[B3LYP] Ca6SnPbNF (#216): volume of the unit cell (Z = 4) = 969.6 Å³
[MACE-MPA-0 (machine-learned potential)] GdNaS2 (#166): unit-cell volume (hexagonal axes) = 283.2 Å³, number of formula units Z = 3
[DFT (PBEsol)] PtPdGa2 (P4/mmm): volume of the conventional unit cell = 58.38 Å³, number of atoms in the cell = 4
[r2SCAN meta-GGA] BeCd2Te2Se (#8): unit cell volume = 692.8 Å³, number of atoms in the cell = 24
[DFT (PBEsol)] Y3AsP2O12 (C222): unit cell volume = 763.7 Å³, number of atoms in the cell = 36, volume per atom = 21.21 Å³
[HSE06 hybrid DFT] NaTiS2 (sodium titanium disulfide) (#164): unit-cell volume (Z = 1) = 71.49 Å³, volume per atom = 17.87 Å³
[r2SCAN meta-GGA] Li5Co3O8 (#166): cell volume (hexagonal axes) = 376.8 Å³, number of atoms in the cell = 48, volume per atom = 7.850 Å³
[r2SCAN meta-GGA] RbSbB2O6 (#31): volume of the unit cell = 267.0 Å³, number of formula units Z = 2
[r2SCAN meta-GGA] ThRe2Al2B (#123): unit cell volume (Z = 1) = 101.2 Å³
[r2SCAN meta-GGA] Zn2SiAs3 (Cm): unit cell volume (12 atoms) = 258.3 Å³
[r²SCAN+rVV10] Pd3SeS2 (#131): unit cell volume = 234.4 Å³, number of formula units Z = 2
[r2SCAN meta-GGA] L12 TaRh3: unit cell volume (Z = 1) = 57.68 Å³